[r2SCAN with HSE06 band edges] B2C2Ca [#140], antisite carbon on the boron sublattice, optimal growth conditions for forming the defect: charge-state +1 formation energy (E_F at the VB maximum) = -0.35 eV, charge-state 0 formation energy (E_F at the VB maximum) = 0.62 eV
[r2SCAN with HSE06 band edges] Ca2PdO4 (calcium palladium oxide) [#55], yttrium on the calcium site, reservoirs: phases into which the host would decompose (remark: further charges may be stable): charge-state +1 formation energy (E_F at the VB maximum) = -1.08 eV, charge-state 0 formation energy (E_F at the VB maximum) = 0.63 eV
[r2SCAN with HSE06 band edges] Ca2Zr3O8 (calcium zirconium oxide) [#12], chlorine on the oxygen site, 4i site at (0.4, 0, 0.57), under the growth conditions most favorable for the defect (remark: further charges may be stable): charge-state +1 formation energy (E_F at the VB maximum) = -3.26 eV, charge-state 0 formation energy (E_F at the VB maximum) = 1.39 eV, charge-state -1 formation energy (E_F at the VB maximum) = 7.16 eV
[r2SCAN with HSE06 band edges] ordered Mg0.25Zn0.75S [#121], antisite magnesium on the zinc sublattice, Wyckoff 4d, x = 0, y = 0.5, z = 0.25, most favourable chemical potentials for this defect: charge-state +2 formation energy (E_F at the VB maximum) = 1.06 eV, charge-state 0 formation energy (E_F at the VB maximum) = 0.07 eV